Simulation summary

| crystal | theory | remark | conduction band offset of the top layer with respect to the bottom layer [eV] |
|---|---|---|---|
| 1L-YOI/1L-WTeS | r2SCAN+rVV10 with HSE06 band edges | - | 1.96 |
| In2Se3-up on SnSe | r2SCAN+rVV10 with HSE06 band edges | unreliable, as it has next to no gap | -1.544 |
| 1L-WSeS/1L-ZrSe2 | r2SCAN+rVV10 with HSE06 band edges | - | 0.894 |
| SnSb2Te4 on phosphorene | r2SCAN+rVV10 with HSE06 band edges | - | -0.634 |
| 1L-PbI2/1L-PbFI | r2SCAN+rVV10 with HSE06 band edges | - | -0.108 |
| CH on BiBrTe | r2SCAN+rVV10 with HSE06 band edges | - | 3.42 |
| 1L-WSeS/1L-phosphorene | r2SCAN+rVV10 with HSE06 band edges | - | -0.174 |
| 1L-WSe2/1L-HfNCl | r2SCAN+rVV10 with HSE06 band edges | - | 0.592 |